Computed values

DFT-LDA predicts that Ge4SSeTe2 (Cm) has a volume of the conventional unit cell of 730.7 Å³, a number of atoms in the cell of 32 and a volume per atom of 22.84 Å³.

r2SCAN meta-GGA gives TlK2PO4 (Imm2) a volume of the conventional unit cell (16 atoms) of 274.9 Å³.

r2SCAN+U+rVV10 gives MnZnRbCl5 (C2/c) a volume of the conventional unit cell (Z = 4) of 842.9 Å³.

r2SCAN meta-GGA predicts that PtCoNp (Imma) has a volume of the conventional unit cell of 208.9 Å³ and a number of formula units Z of 4.

r2SCAN+rVV10 predicts that MgCu2Cs2Br6 (C2/m) has a volume of the conventional unit cell of 660.7 Å³ and a number of formula units Z of 2.

DFT-LDA predicts that LaCN2I (P21/m) has a volume of the conventional unit cell (Z = 2) of 176.5 Å³.

r2SCAN+rVV10 gives stannous fluoride (SnF2) (P4/nmm) a volume of the conventional unit cell of 183.5 Å³ and a number of formula units Z of 4.

DFT (PBEsol) predicts that Sc2InGaN4 (P2/m) has a volume of the conventional unit cell (8 atoms) of 88.83 Å³ and a volume per atom of 11.10 Å³.

DFT (PBEsol) predicts that AlZnTa2 (Amm2) has a volume of the conventional unit cell (Z = 2) of 128.1 Å³.

r2SCAN+rVV10 gives 2H-niobium disulfide a volume of the conventional unit cell of 117.3 Å³ and a number of formula units Z of 2.

HSE06 hybrid DFT gives Hf2TiSnC4 (P3m1) a volume of the conventional unit cell (8 atoms) of 119.7 Å³.

r2SCAN meta-GGA predicts that PbFCl-type neodymium oxychloride has a volume of the conventional unit cell (6 atoms) of 111.7 Å³ and a volume per atom of 18.62 Å³.

r2SCAN meta-GGA gives Ge3Si5B20 (P1) a volume of the conventional unit cell of 299.6 Å³ and a number of formula units Z of 1.

MACE-MPA-0 (machine-learned potential) gives Sr2Si3Al (P-6m2) a volume of the conventional unit cell (6 atoms) of 143.0 Å³ and a volume per atom of 23.83 Å³.

r2SCAN meta-GGA gives GaNbHfC (Pm) a volume of the conventional unit cell of 121.5 Å³, a number of formula units Z of 2 and a volume per atom of 15.19 Å³.

HSEsol+SOC gives Sc6Te3S2 (C2) a volume of the conventional unit cell (Z = 2) of 495.3 Å³.